First-principles data

r2SCAN+rVV10 run on melt-quenched amorphous Hf-Ti-Si-O (cation ratio Hf:Ti:Si = 50:26:24) (remark: a learned potential made the glass) finished: mass density (ρ) = 6.292 g/cm^3, elastic modulus = 114.772 GPa, mean number of nearest neighbours around a cation = 5.510, average bond length = 1.974 Å, ΔE_form = -3.408 eV atom⁻¹